Computed values

[B3LYP-D3(BJ) energies with OrbMol vibrations in transition-state theory] GeMe3(NMe2), 130 °C: log10 of the selectivity toward oxide = 11.2